orthorhombic Ni₄Ca₄Ge₃ (space group Cmcm, #63) by r2SCAN => plasma frequency 3.41 eV, rms Fermi velocity 4.62 ×10⁵ m/s, resistivity times mean free path 21.7 ×10⁻¹⁶ Ω m², lowest plasma frequency 0.90 eV, highest plasma frequency 4.98 eV, resistivity times mean free path along best axis 11.2 ×10⁻¹⁶ Ω m²
rhombohedral Rh₃Co₂Fe₃ (space group R-3m, #166) by r2SCAN => volume 12.8 Å³ per atom
monoclinic Ba₆Te₃SeS₂ (space group C2/m, #12), substitutional fluorine impurity at the selenium site (F_Se) by r2SCAN+rVV10 with HSE06 band edges => transition level above valence band (+1/0) 2.31 eV, transition level below conduction band (+1/0) 0.04 eV
tetragonal Ag₂LiPS₄ (space group I-42m, #121), substitutional chlorine impurity at the sulfur site (Cl_S) by r2SCAN with HSE06 band edges => zero phonon line (electron capture at charge 0) 1.52 eV, relaxation energy (electron capture at charge 0) 0.85 eV, mean phonon energy (electron capture at charge 0) 34 meV, lower bound on the Huang Rhys factor (electron capture at charge 0) 24.6, classical barrier to nonradiative capture (electron capture at charge 0) 0.13 eV, emission peak if radiative (electron capture at charge 0) 0.68 eV
KAgZn3O4 (space group Cm), +0.8% biaxial strain in the (010) plane by PBEsol => lowest optical phonon at the zone centre (negative if imaginary) -74.96 cm⁻¹
tetragonal GaMn₇N₂ (space group P4/mmm, #123) by r2SCAN => volume 12.5 Å³ per atom
cubic ordered Hf₀.₁₂₅Zr₀.₈₇₅N (space group Fm-3m, #225) by r2SCAN => density 8.04 g/cm³, energy above competing phases 24 meV/atom, cohesive energy 7.21 eV/atom, states at Fermi level 0.31 per eV per atom
rhombohedral Hf₄SrSe₈ (space group R-3m, #166) by r2SCAN+rVV10 => absorption of a small sphere in water (400 to 700 nm) 12 μm²/μm³, absorption of a small sphere in water (700 to 1350 nm) 12 μm²/μm³
Y2Ir3PdGe4 (space group P-4m2) by r2SCAN => width of hyperbolic range 0.00 eV, mean interband ε2 from 800 to 2500 nm 42
tetragonal PtNi₃Fe₂ (space group P4/mmm, #123) by LDA => density of states within about 0.2 eV of the Fermi level 1.101 states/eV per atom, spin polarisation near the Fermi level -48.23 %, largest spin moment on one atom 2.579 μB
hexagonal MnAlCm₃S₇ (space group P6₃, #173) by r2SCAN => energy of formation -1.89 eV per atom
Cs2RbMn3Cl9 (space group R-3m) by r2SCAN + spin-orbit coupling => magnetic anisotropy constant -0.11 MJ/m³, magnetic anisotropy energy -0.091 meV per magnetic atom